cesium bismuth molybdate (P-3) by DFT (r2SCAN) → electron effective mass for density of states calculations 6.2 mₑ, effective density of states at the conduction band edge at 300 K 3.8e+20 cm⁻³, spacing of the two lowest CBs 0.00 eV, effective hole mass 5.5 mₑ, hole DOS effective mass 6.9 mₑ, valence band effective density of states N<sub>v</sub> at 300 K 4.6e+20 cm⁻³